| Crystal | Space group | Theory | Result |
|---|---|---|---|
| Y₂Pt | Cmc2₁ | DFT-r2SCAN | DOS(EF) (with SOC) 0.85 per eV per atom; E_coh (SOC) 5.37 eV per atom |
| Ca₂IrSn₂ | C2/m | DFT-r2SCAN | N(EF) 0.53 per eV per atom |
| Y₂AgAl | P4/mmm | DFT-r2SCAN | average Bader charge of Y 1.48 e; average Bader charge of Ag -1.46 e; average Bader charge of Al -1.51 e |
| Fe2TaS3 | P21/m | r2SCAN+rVV10 | average Bader volume of Fe 11.5 Å³; average Bader volume of Ta 12.9 Å³; average Bader volume of S 24.2 Å³ |